Simulation summary

When Ni2PdCo3Fe2 [Pmm2] is calculated with TPSS (remark: another spin order may be lower), the total magnetic moment per formula unit is 12.15 μB.